* Sc6TaO12 [R-3]: hybrid DFT (HSE06) theoretical Eg (one spin channel) 6.02 eV
* AuSnIrS3 [Cmcm]: DFT (r2SCAN) ωp 1.47 eV, RMS Fermi velocity 2.43 ×10⁵ m/s, resistivity–mean free path product (ρλ) 63.8 ×10⁻¹⁶ Ω m², minimum plasma frequency 1.05 eV, largest intraband plasma frequency 2.04 eV, best-axis ρλ 38.2 ×10⁻¹⁶ Ω m²
* SrPt8P2 [C2/m]: DFT (r2SCAN) L* value 79, redness (a*) 1, color parameter b* 3, CIELAB chroma 4
* CoHf₅Mn₄ [P4/mmm]: DFT (r2SCAN) spontaneous magnetization 0.37 T, spin polarization of the density of states at the Fermi level -52 %
* Cs3TbBi2Te6 [C2/m]: r²SCAN+rVV10 m*_DOS (electrons) 0.73 m0, Nc at 300 K 1.6e+19 cm^-3, energy separation between the two lowest conduction bands 0.41 eV, mh* 1.1 m0, hole DOS mass mdh 3.7 m0, hole effective density of states (Nv) at 300 K 1.8e+20 cm^-3
* BiGa3(BO3)4 [R32]: DFT (r2SCAN) average net Bader charge per Bi atom 2.09 e, average net Bader charge per Ga atom 2.09 e, average net Bader charge per B atom 2.43 e, average net Bader charge per O atom -1.51 e
* Hf₂Rh₂Y [I4/mmm]: DFT (r2SCAN) electronic DOS at the Fermi energy 0.91 per eV per atom
* SSn [Imm2]: rev-vdW-DF2 formation enthalpy -0.54 eV/atom; vs experiment: SSn (Pnma): formation enthalpy = -100 kJ/mol (298 K)
* InAs0.125P0.875/In0.5Ga0.5As on InP(001): HSE06 with spin–orbit coupling CBO (In₀.₅Ga₀.₅As relative to InAs₀.₁₂₅P₀.₈₇₅) -0.233 eV, VBO (InAs₀.₁₂₅P₀.₈₇₅ relative to In₀.₅Ga₀.₅As) -0.350 eV, theoretical Eg(InAs₀.₁₂₅P₀.₈₇₅) 1.234 eV, theoretical Eg(In₀.₅Ga₀.₅As) 0.652 eV
* Ge₂NiSm [Cmcm]: DFT (r2SCAN) real part of the relative permittivity at 633 nm 2.0, ε2 at 633 nm 17
* CoFeTa₄V₂ [P4/mmm]: SevenNet-0 (machine-learned potential) formation enthalpy -0.17 eV/atom
* AuPd₂Y₂ [P4/mbm]: DFT (r2SCAN) 11 component of the elastic stiffness tensor in Voigt notation 118 GPa, 12 component of the elastic stiffness tensor in Voigt notation 104 GPa, 13 component of the elastic stiffness tensor in Voigt notation 80.6 GPa, 33 component of the elastic stiffness tensor in Voigt notation 134 GPa, 44 component of the elastic stiffness tensor in Voigt notation 37.7 GPa, 66 component of the elastic stiffness tensor in Voigt notation 34.8 GPa
* HfO2, Ti migration by the interstitial mechanism, monoclinic, charge +4: hybrid DFT (HSE06) (remark: this method missed its lab check) migration energy barrier in the [1 0 1] direction 2.32 eV
* CuMg₄Y₅ [P4/mmm]: DFT (r2SCAN) magnetic moment 0.08 μB per atom
* ordered MgSe₀.₂₅Te₀.₇₅ [Pmn2₁]: PET-OMat-S (machine-learned potential) formation enthalpy -0.97 eV/atom
* Ga₆SSe₅ [P3m1], ε_[1-100] = +1.6%, uniaxial: HSE06+D3(BJ) min. optical phonon freq. at Γ (imag. as negative) 18.83 cm⁻¹
* Pd5PtIn6 [Cmmm]: DFT (r2SCAN) formation enthalpy -0.56 eV/atom
* Cs₂F₅Zn [P4/mmm]: hybrid DFT (HSE06) min. optical phonon freq. at Γ (imag. as negative) 52.24 cm⁻¹
* AgBr₅CuNa [C2/c]: r²SCAN+U+rVV10 electric field gradient Vzz at Cu -10.3 ×10²¹ V/m², ηQ(Cu) 0.04, magnitude of e²qQ/h at the Cu site 54.8 MHz, highest ν_NQR(Cu) 27.4 MHz
* Pd₂PuSi₂ [I4/mmm]: DFT (PBEsol) magnetic moment 0.00 μB per atom
* CuPd₂Si₄ [R-3m]: DFT (r2SCAN) magnitude of e²qQ/h at the Cu site 17.2 MHz, highest ν_NQR(Cu) 8.59 MHz
* Al₄O₇Sr [Pmn2₁]: DFT (r2SCAN) (remark: signs depend on the cell's orientation) SHG tensor component d33 -0.60 pm/V, SHG tensor component d32 0.26 pm/V, SHG tensor component d31 -0.19 pm/V
* HgRbTeTl [F-43m]: r²SCAN+rVV10 shifted to the HSE06 gap refractive index in the long-wavelength limit 3.17, electronic part of the relative permittivity (εel) 10.1, real part of the complex refractive index at 589 nm 4.36, direct absorption edge (α = 1 μm⁻¹) 1.74 eV, theoretical energy difference ΔE (absorption onset minus band gap) 0.00 eV, direct absorption edge (α = 10 μm⁻¹) 1.89 eV
* CsH5P2O8 [P-1], +3% biaxial strain in the (100) plane, other dimensions held: DFT (PBEsol) strain energy 1.574 meV per atom, mean in-plane stress σ∥ (positive = tensile) 1.106 GPa
* NaCa2IO6 [P21/c]: DFT (r2SCAN) dimensionless Fröhlich coupling strength for electrons 2.92, stabilisation energy of the electron polaron 177 meV, electron polaron effective mass 1.3 m0, ⟨ħω_LO⟩ 58 meV
* Al₆MoTi [P4/mmm]: DFT (r2SCAN) K0 134 GPa
* lukkulaisvaaraite (Ag₂Pd₁₄Te₉): DFT (r2SCAN) (remark: metallic, and in good metals electrons carry most of the heat) K/μ 2.98, longitudinal acoustic velocity 3.93 km/s, shear sound velocity 1.89 km/s, average sound velocity 2.13 km/s, Debye temperature 235 K, minimum phonon thermal conductivity 0.59 W/m-K
* B2 MnZn [Pm-3m], (110) surface, ending in MnZn over MnZn: DFT (r2SCAN) tensile surface stress τ averaged over in-plane directions 1.5 N/m
* Au₂PtTi [P4/mmm]: hybrid DFT (HSE06) formation enthalpy -0.40 eV/atom
* EuF₅Y [C2/c]: r²SCAN shifted to the HSE06 gap refractive index n at 15° from [100] (λ = 589 nm) 1.59, 589 nm refractive index for polarization 12° off the c-axis 1.60, n (E ∥ b, λ = 589 nm) 1.61
* CuO₈P₂Te [P2₁/m]: r²SCAN+U largest on-site spin moment (sphere-integrated) 0.74 Bohr magnetons
* CuGa₀.₁Sc₀.₉O₂ [R-3m], random mixed crystal: DFT (r2SCAN) formation enthalpy -2.47 eV/atom